According to r2SCAN+rVV10, MgHg7Te8 (F-43m) has a cell volume of 2214 Å³ and a number of atoms in the cell of 64.
According to PBEsol, strontium boride (Pm-3m) has a unit-cell volume (Z = 1) of 72.82 Å³ and a volume per atom of 10.40 Å³.
At the PET-OMat-S (machine-learned potential) level, W2Se (C2/m) shows a unit cell volume (24 atoms) of 435.0 Å³ and a volume per atom of 18.13 Å³.
At the r2SCAN level, Sr6Mg5In (Cmmm) shows a unit-cell volume of 867.6 Å³, a number of formula units Z of 2 and a volume per atom of 36.15 Å³.